Computed values

With HSE06 hybrid DFT, we obtain for Cu3PS4 in Pmn21 (+0.8% biaxial strain in the (001) plane) a theoretical direct gap Eg,dir of 2.337 eV.

Calculations on the O vacancy (VO) in bridgmanite (magnesium metasilicate) (crystallographic site 8d, x/a = 0.2, y/b = 0.55, z/c = 0.7) with HSE06 hybrid DFT yield an E(+2/+1) - E_VBM of 4.06 eV, an E_CBM - E(+2/+1) of 3.87 eV, an E(+1/0) - E_VBM of 4.21 eV, an E_CBM - E(+1/0) of 3.73 eV, an E(0/−1) - E_VBM of 6.73 eV and an E_CBM - E(0/−1) of 1.20 eV.

Calculations on Li3Mn2PaSe6 in C2/m with r2SCAN meta-GGA yield a hull distance of 0.0 meV atom⁻¹, a cohesive energy of 4.07 eV/atom, a D_calc of 5.47 g/cm³ and an E_form (SOC) of -1.343 eV/atom.

Calculations on tetragonal copper manganese arsenide in P4/nmm with r2SCAN meta-GGA yield a magnetic polarization (J = μ_0M) from r2SCAN of 0.00 T.

With r2SCAN+rVV10, we obtain for a-Zn0.66Al0.34O1.17 (remark: a learned potential made the glass) an electronic contribution to the dielectric constant of 3.45 and an ε(0) of 11.4.

Calculations on Nb2HgC in P-3m1 with r2SCAN meta-GGA yield a heat of formation of -0.41 eV/atom.

With r2SCAN meta-GGA, we obtain for KNaSnF6 in Pna2_1 a main Raman peak position of 575 cm^-1, a percent area of the most intense Raman band of 41, a Raman scattering efficiency of the most intense mode of 23 ×10⁻⁹ per cm per sr, a sum of the scattering efficiencies of all Raman lines of 56 ×10⁻⁹ per cm per sr and an isotropic average of the electronic dielectric tensor of 1.90.

Calculations on Cmc21 Cs2Se3(110) on P-3m1 AgScSe2(0001) with r2SCAN+rVV10 yield a work of separation W_sep of 0.765 J/m², a smallest cross-interface atomic separation of 2.61 angstrom and an interfacial dipole shift of -0.923 eV.